Simulation summary

Crystal; Space group; System; Functional; Remark; Surface energy γ [J m-2]
Pt2Si; I4/mmm; (112) surface, ending in Pt2Si over Pt2Si; DFT-r2SCAN; -; 1.52
BaMg2UN4; Fmm2; (110) surface; DFT-r2SCAN; -; 0.74
MgPbSSe(11-20) surface; P-6m2, No. 187; 4.0 Å thick; HISS; doubtful: it includes the strain energy of another functional's geometry; 0.15
ThNi5P2; Immm; (103) surface, no spin; DFT-r2SCAN; -; 1.47